First-principles data

cubic ZnSe(110)/tetragonal Cs2HgO2(110); r²SCAN+rVV10; work of separation: 0.52 J/m²; shortest distance across: 1.94 Å; interface dipole: 2.56 eV
Ag5Zn [R32, no. 155]; r2SCAN; mean Bader basin volume (Ag): 17.3 Å³; mean Bader basin volume (Zn): 14.0 Å³
SrRuRhP2 [I-4m2, no. 119], K at the Sr position (K_Sr), 1 in 5; LDA; density of states within about 0.4 eV of the Fermi level: 0.313 states/eV per atom
Sr2ZnBiAs [Cmc2_1, no. 36]; r²SCAN+rVV10; electron effective mass: 0.62 electron masses
HfPd5Al4 [P4/mmm, no. 123]; r2SCAN; states at Fermi level with spin-orbit coupling: 0.42 per eV per atom
YGa2Si [P4/mmm, no. 123]; r2SCAN; field gradient Vzz (Si): 5.61 ×10²¹ V/m²; field gradient's asymmetry (Si): 0.00
Cs2AgU3Se8 [Cm, no. 8]; r²SCAN+rVV10; band centre from the Fermi level (filled shells, U 5f): -0.94 eV; electrons per atom (filled shells, Se 4p): 4.5; band centre from the Fermi level (filled shells, Se 4p): -2.40 eV
SrMgGa [P4/nmm]; r2SCAN; colour CIELAB (L*): 82; colour CIELAB (a*): -5; colour CIELAB (b*): 13; colour CIELAB (C*): 14